## Ca3NiTiO6 (#167)
r²SCAN+U shifted to the HSE06 gap results
refractive index at long wavelengths: 2.01
electronic permittivity: 4.04
refractive index at 589 nm: 2.06
birefringence at long wavelengths: 0.083
birefringence at 589 nm: 0.096
Abbe number: 29

## Fm-3m HoTe(100) on Pm-3m BaZrO3(100)
r²SCAN+rVV10 results
shortest distance across: 2.47 Å
interface dipole: 1.65 eV